Calculated properties

According to r2SCAN, the (100) surface of Pd7InSb2 [I4/mmm] (6.0 Å film) has a mean distance to the nearest neighbour of 2.648 Å, a distance between the film's outermost nuclei of 4.226 Å and a shortest distance between two atoms of 2.582 Å.